Simulation summary

Crystal & Symmetry & Theory & Remark & Result \\
\hline
Ba2SrAlGe2 & Ibam & r²SCAN & - & formation energy relative to the convex hull 98 meV atom⁻¹; cohesive energy (E$_{coh}$) 3.40 eV atom⁻¹; electronic density of states at the Fermi level N(E$_{F}$) 0.32 per eV per atom; unenhanced Sommerfeld coefficient γ 4.50 mJ/(mol K²); crystal density 4.45 g/cm^3 \\
BaMg$_{9}$In$_{2}$ & No. 141 & r²SCAN & - & formation energy relative to the convex hull 12 meV atom⁻¹; cohesive energy (E$_{coh}$) 2.02 eV atom⁻¹; electronic density of states at the Fermi level N(E$_{F}$) 0.45 per eV per atom; unenhanced Sommerfeld coefficient γ 12.8 mJ/(mol K²); crystal density 3.19 g/cm^3 \\
Zr$_{2}$IrPd & No. 38 & r²SCAN & - & formation energy relative to the convex hull 18 meV atom⁻¹; cohesive energy (E$_{coh}$) 6.50 eV atom⁻¹; electronic density of states at the Fermi level N(E$_{F}$) 0.80 per eV per atom; unenhanced Sommerfeld coefficient γ 7.56 mJ/(mol K²); crystal density 10.76 g/cm^3; DFT+SOC formation energy -0.840 eV atom⁻¹ \\
NbCoRu$_{2}$ & No. 123 & r²SCAN & - & formation energy relative to the convex hull 82 meV atom⁻¹; cohesive energy (E$_{coh}$) 6.05 eV atom⁻¹; electronic density of states at the Fermi level N(E$_{F}$) 0.90 per eV per atom; unenhanced Sommerfeld coefficient γ 8.44 mJ/(mol K²); crystal density 10.65 g/cm^3 \\
Cu$_{3}$Al$_{14}$S$_{24}$ & No. 8 & r²SCAN & - & formation energy relative to the convex hull 56 meV atom⁻¹; cohesive energy (E$_{coh}$) 4.31 eV atom⁻¹; electronic density of states at the Fermi level N(E$_{F}$) 0.21 per eV per atom; unenhanced Sommerfeld coefficient γ 20.1 mJ/(mol K²); crystal density 3.02 g/cm^3 \\
La$_{4}$Ag$_{2}$O & No. 139 & r²SCAN & - & formation energy relative to the convex hull 49 meV atom⁻¹; cohesive energy (E$_{coh}$) 4.45 eV atom⁻¹; electronic density of states at the Fermi level N(E$_{F}$) 0.81 per eV per atom; unenhanced Sommerfeld coefficient γ 13.37 mJ/(mol K²); crystal density 6.78 g/cm^3 \\
NdSbTe & P4/nmm & r²SCAN+rVV10 & 4f levels left out & formation energy relative to the convex hull 0.0 meV atom⁻¹; electronic density of states at the Fermi level N(E$_{F}$) 0.19 per eV per atom; unenhanced Sommerfeld coefficient γ 1.32 mJ/(mol K²); crystal density 7.34 g/cm^3; DFT+SOC formation energy -1.398 eV atom⁻¹ \\
Y$_{5}$HfIr$_{6}$ & No. 65 & r²SCAN & - & formation energy relative to the convex hull 14 meV atom⁻¹; cohesive energy (E$_{coh}$) 6.69 eV atom⁻¹; electronic density of states at the Fermi level N(E$_{F}$) 0.34 per eV per atom; unenhanced Sommerfeld coefficient γ 9.7 mJ/(mol K²); crystal density 12.61 g/cm^3; DFT+SOC formation energy -0.860 eV atom⁻¹ \\
Zr2TiRu3 & P4/mmm & r²SCAN & - & formation energy relative to the convex hull 37 meV atom⁻¹; cohesive energy (E$_{coh}$) 6.55 eV atom⁻¹; electronic density of states at the Fermi level N(E$_{F}$) 0.24 per eV per atom; unenhanced Sommerfeld coefficient γ 3.42 mJ/(mol K²); crystal density 9.03 g/cm^3 \\
Y$_{3}$Pd$_{8}$In & No. 160 & r²SCAN & - & formation energy relative to the convex hull 122 meV atom⁻¹; cohesive energy (E$_{coh}$) 4.72 eV atom⁻¹; electronic density of states at the Fermi level N(E$_{F}$) 0.60 per eV per atom; unenhanced Sommerfeld coefficient γ 17.2 mJ/(mol K²); crystal density 9.27 g/cm^3 \\
SrCaZn$_{2}$Sn$_{2}$ & No. 164 & r²SCAN & - & formation energy relative to the convex hull 10 meV atom⁻¹; cohesive energy (E$_{coh}$) 2.82 eV atom⁻¹; electronic density of states at the Fermi level N(E$_{F}$) 0.10 per eV per atom; unenhanced Sommerfeld coefficient γ 1.44 mJ/(mol K²); crystal density 5.17 g/cm^3; DFT+SOC formation energy -0.596 eV atom⁻¹ \\
Mg$_{6}$CuSi & No. 38 & r²SCAN & - & formation energy relative to the convex hull 124 meV atom⁻¹; cohesive energy (E$_{coh}$) 2.34 eV atom⁻¹; electronic density of states at the Fermi level N(E$_{F}$) 0.35 per eV per atom; unenhanced Sommerfeld coefficient γ 6.64 mJ/(mol K²); crystal density 2.53 g/cm^3 \\